| formula | space group | theory | average QTAIM charge of Ba [e] | average QTAIM charge of Ag [e] | average QTAIM charge of Sb [e] |
|---|---|---|---|---|---|
| tetragonal BaAg4Sb2 | P42/mnm, no. 136 | r2SCAN meta-GGA | 1.29 | -0.04 | -0.57 |